Computed values

KSnSb (P63mc) / r²SCAN+rVV10 / energy above hull 0.0 meV/atom / cohesive energy 2.82 eV/atom / density 4.31 g/cm³ / formation energy with spin-orbit coupling -0.429 eV/atom
AuSiAs (R3m), uniaxially strained by -1.5% along [11-20] / DFT (PBEsol) / volume 21.9 Å³/atom
Sc3FeC4 (Immm) / r2SCAN meta-GGA / shear modulus 128 GPa / Young's modulus 308 GPa
ordered In0.8Al0.2N (Cm), under biaxial strain of -1.5% in the (001) plane / GFN1-xTB (tight binding) / volume 16.0 Å³/atom
V(BF4)2 (C2/m) / r²SCAN+U+rVV10 / effective density of valence states at 300 K 1.4e+21 per cm³ / distance to the next valence band of its spin 0.02 eV
AgIO4 (I41/a) / r2SCAN meta-GGA / distance to the next valence band 0.06 eV
PH2F3 (Cmc21) / r²SCAN+rVV10 / energy above hull 62 meV/atom / cohesive energy 3.54 eV/atom / density 2.30 g/cm³
ZrScRh10 (C2/m) / r2SCAN meta-GGA (remark: without LO-TO splitting) / highest zone-center phonon 248 cm-1